Simulation summary

crystal & symmetry & method & result \\
\hline
Ca3Sb2P & P63 & r2SCAN & cell volume V (12 atoms) 358.9 Å³; volume per atom 29.91 Å³ \\
CsNaRuO3 & Cmcm & r2SCAN & unit cell volume 386.6 Å³; number of atoms in the cell 24; volume per atom 16.11 Å³ \\
rhombohedral CaF$_6$Ge & R-3, No. 148 & r2SCAN & unit-cell volume (hexagonal axes, Z = 3) 344.2 Å³ \\
orthorhombic AgCu$_6$ & Immm, No. 71 & EAM (force field) & unit cell volume (14 atoms) 177.6 Å³ \\
Na2Y2Hg3 & P4/mmm & r2SCAN+rVV10 & volume of the conventional unit cell 366.0 Å³; number of formula units Z 2 \\
Ni2Mn3O6 & C2 & r2SCAN+U & conventional cell volume (22 atoms) 232.5 Å³; volume per atom 10.57 Å³ \\
ZnGa2Se2 & R-3m & PBEsol0 & conventional cell volume (hexagonal axes) 390.6 Å³; number of formula units Z 3 \\
rhombohedral CSc$_3$ & R-3m, No. 166 & MACE-MPA-0 (machine-learned potential) & cell volume (hexagonal axes, 12 atoms) 238.3 Å³; volume per atom 19.85 Å³ \\